Computed values

tetragonal SrLaMgNbO₆ [No. 82] by r2SCAN meta-GGA → Vzz(Nb) -0.55 ×10²¹ V/m², asymmetry parameter of the electric field gradient at Nb 0.00, absolute value of the nuclear quadrupole coupling constant of niobium 4.28 MHz, highest nuclear quadrupole resonance frequency of niobium 0.714 MHz
2H-lead iodide by r2SCAN+rVV10 → max. phonon frequency 127 cm^-1, zone-center wavenumber νLO of the highest longitudinal mode 125 cm^-1, ⟨ωph⟩ 65 cm^-1, equivalent Debye temperature for the first phonon frequency moment 125 K, widest phononic band gap 9 cm^-1, zero-point energy 12.1 meV per atom; vs experiment: Debye temperature = 99.4 K (CdI2 type, 298 K, from elastic constants, Hill average from single-crystal constants, Brillouin scattering)
monoclinic Fe₂Ni₅Pt₅ [No. 12] by r2SCAN meta-GGA → magnetization 0.92 T, spin polarisation P(EF) -61 %
La6Bi3TeSe2 [C2/m] by r2SCAN+rVV10 → PDOS(EF) of selenium 4p orbitals per eV per atom of Se 0.044
FeCoAl4 [P4/mmm] by r2SCAN meta-GGA → volumetric mass density 4.86 g/cc, energy relative to competing phases 10 meV per atom, cohesive energy 4.29 eV/atom, density of states at the Fermi level 0.11 per eV per atom
gallium nitride (GaN), complex formed by a lithium interstitial defect and substitutional cadmium on the gallium site by HSE06 hybrid DFT → association energy for p-type limit, EF = Ev (> 0 is attractive) 0.16 eV, association energy for EF = Ev + Eg/2 (> 0 is attractive) 0.61 eV, association energy for n-type limit, EF = Ec (> 0 is attractive) 0.61 eV, association energy for neutral defects (> 0 is attractive) 3.34 eV
tetragonal V₄Ir₅Ga [No. 123] by r2SCAN meta-GGA → total DOS at the Fermi energy calculated with SOC 0.65 per eV per atom
rhombohedral Sc₄RuIr₂ [No. 166] by r2SCAN meta-GGA → calculated fundamental gap including spin–orbit effects 0.00 eV
non-crystalline Ta₁₈.₂Ti₁₂.₁O₆₉.₇ by r2SCAN+rVV10 (remark: a learned potential made the glass) → cv (harmonic, 500 K) 0.438 J/g·K, cv (harmonic, 600 K) 0.455 J/g·K
hexagonal La₈IrGa₃ [No. 186] by r2SCAN meta-GGA → ρλ along the worst axis 72.4 ×10⁻¹⁶ Ω m²
zirconium diiodide (ZrI₂), neutral iodine vacancy defect (site 2 of 2) in a sheet, 36-atom simulation cell by sX-LDA → net spin magnetization integrated over the cell 1 Bohr magnetons, maximum site-projected spin moment 0.151 Bohr magnetons
LiIrO2 [P-3m1] by DFT (PBEsol) → enthalpy of formation -1.02 eV/atom